DFT results

crystal  space group  functional  result
TiBiTe2  P-6m2  DFT-HSE06  unit cell volume 117.2 Å³; number of atoms in the cell 4
SrCeH6  R-3m  MACE-MPA-0 (machine-learned potential)  volume of the unit cell (hexagonal axes) 248.9 Å³; number of atoms in the cell 24
In2S3  R3m  rev-vdW-DF2  unit cell volume (hexagonal axes, 15 atoms) 366.1 Å³
In2Al5P3Bi4  R3m  SevenNet-0 (machine-learned potential)  volume of the conventional unit cell (hexagonal axes, 42 atoms) 1216 Å³